Computed values

Calculations on SrY2O4 in Cmcm with r2SCAN yield an elastic stiffness constant C44 of 79.2 GPa, an elastic stiffness constant C55 of 33.5 GPa and an elastic stiffness constant C66 of 66.4 GPa.